zinc-blende GeSi in F-43m, gap: HSE06, wavelength: 365, period: 100, width: 30, height: 150
functional: an index that was given by hand
remark: with an index that was given by hand
WGP extinction ratio at λ = 365 nm: 48.2 dB
wire-grid pass-axis transmission (365 nm): 60 %
film refractive index at 365 nm: 3.72
extinction coefficient k of the film at 365 nm: 2.42